- La2PbO (P4/nmm, #129): DFT-HSE06 free path beyond which half of the heat is carried at 300 K by the Boltzmann equation in HSE06 24.6 nm, share of the heat-carrying phonons' scattering that is by four-phonon collisions at 300 K by the Boltzmann equation in HSE06 13.0 %